Computed values

* CrIr (Pmma): PBEsol average volume per atom 12.7 Å3/atom
* Sc2NiAuC (P4/mmm): r2SCAN average volume per atom 15.3 Å3/atom